Computed values

Within r2SCAN meta-GGA, CoAu5In2 (No. 25) is found to have a volume of the conventional unit cell of 141.6 Å³ and a number of atoms in the cell of 8.
LaZr3 (No. 187) was studied in PET-OMat-S (machine-learned potential), where its unit cell volume (4 atoms) equals 103.3 Å³.
Be7NbO9F (No. 3) was studied in DFT-LDA, where its unit cell volume (Z = 2) equals 281.5 Å³ and its volume per atom equals 7.820 Å³.
Within PET-OMat-S (machine-learned potential), GaAlN2 (No. 156) is found to have a cell volume (4 atoms) of 44.74 Å³.